SrHgO$_{2}$ (R$\bar{3}$m) / DFT-r2SCAN / calculated SOC-corrected minimum direct gap: 3.22 eV
Au$_{2}$GeS$_{3}$ (Cmc2$_{1}$) / r2SCAN+rVV10 / calculated SOC-corrected minimum direct gap: 1.34 eV
UNa₄Se₅ (No. 87) / r2SCAN+rVV10 / calculated SOC-corrected minimum direct gap: 0.61 eV
HgLiPO₄ (No. 113) / DFT-r2SCAN / calculated SOC-corrected minimum direct gap: 3.07 eV
Hg$_{3}$O(AsO$_{4}$) (P2$_{1}$/c) / DFT-r2SCAN / calculated SOC-corrected minimum direct gap: 1.93 eV
C$_{6}$H$_{6}$ClO$_{2}$PSn (P$\bar{1}$) / r2SCAN+rVV10 / calculated SOC-corrected minimum direct gap: 3.94 eV
TlBi$_{2}$ScO$_{6}$ (R3) / DFT-r2SCAN / calculated SOC-corrected minimum direct gap: 2.84 eV
Na$_{4}$Ga$_{3}$Ge$_{3}$O$_{12}$I sodalite / DFT-r2SCAN / calculated SOC-corrected minimum direct gap: 3.27 eV
ScSnNbO$_{6}$ (P4$_{2}$nm) / DFT-r2SCAN / calculated SOC-corrected minimum direct gap: 2.68 eV